Nb3W7 (space group No. 12) by PBEsol → cell volume 323.1 Å³, number of formula units Z 2
NaCl-type tin telluride by SevenNet-0 (machine-learned potential) → volume of the conventional unit cell (Z = 4) 263.3 Å³
MnBe3 (space group P4/mmm) by r²SCAN → volume of the unit cell 34.64 Å³, number of atoms in the cell 4
SrCa8Bi6 (space group R-3) by PBEsol → volume of the unit cell (hexagonal axes, 45 atoms) 1560 Å³
WMoIrRh (space group No. 47) by HSE06 → unit-cell volume (4 atoms) 57.90 Å³, volume per atom 14.48 Å³
roquesite (copper indium sulfide) by WC → conventional cell volume 338.8 Å³, number of formula units Z 4
Mg2B (space group No. 164) by r²SCAN+SOC → volume of the conventional unit cell 94.91 Å³, number of atoms in the cell 6
cesium hexafluorouranate(V) (space group No. 148) by r²SCAN+rVV10 → volume of the conventional unit cell (hexagonal axes, 24 atoms) 435.8 Å³, volume per atom 18.16 Å³
Ta2Nb6W (space group No. 139) by r²SCAN → unit cell volume (18 atoms) 319.1 Å³, volume per atom 17.73 Å³
Sn5Si7 (space group No. 156) by PBE → volume of the unit cell (12 atoms) 318.2 Å³
Pb3HgTe4 (space group No. 123) by PBEsol → volume of the conventional unit cell (8 atoms) 255.4 Å³
Zr5Sn (space group No. 189) by r²SCAN → volume of the conventional unit cell 137.5 Å³, number of formula units Z 1, volume per atom 22.92 Å³
KV2O4 (space group Pnma) by r²SCAN+U → unit cell volume (Z = 4) 306.9 Å³
ordered Ga0.5Al0.5BP2 (space group No. 6) by HSE06 → cell volume 126.9 Å³, number of atoms in the cell 8
HfSnTe2Se2 (space group C2) by PBE → volume of the unit cell 460.3 Å³, number of atoms in the cell 12
Hf3V2CN4 (space group No. 156) by PET-OMat-S (machine-learned potential) → cell volume (10 atoms) 107.5 Å³
LaCu5Si (space group No. 12) by r²SCAN → cell volume (28 atoms) 437.4 Å³, volume per atom 15.62 Å³
Ti2CrIr2NiAl2 (space group No. 115) by PET-OMat-S (machine-learned potential) → conventional cell volume (8 atoms) 110.4 Å³, volume per atom 13.80 Å³
Rb3Ca2Br7 (space group No. 139) by r²SCAN+rVV10 → cell volume 884.9 Å³, number of atoms in the cell 24
L11 NiCu by LDA → unit cell volume (hexagonal axes) 62.51 Å³, number of atoms in the cell 6
PbSi2 (space group P3m1) by PBE → cell volume (6 atoms) 162.2 Å³
KHoS2 (space group No. 194) by r²SCAN+rVV10 → unit cell volume 201.0 Å³, number of formula units Z 2, volume per atom 25.13 Å³
HfTiMo2 (space group Fm-3m) by LDA → conventional cell volume 256.6 Å³, number of formula units Z 4
W2HfSi2C5 (space group P3m1) by PET-MAD-S 1.6 (machine-learned potential) → cell volume 124.2 Å³, number of formula units Z 1, volume per atom 12.42 Å³